monoclinic PtNi3W (#8) was studied in SCAN, where its DOS within ~0.4 eV of EF equals 0.925 states/eV per atom.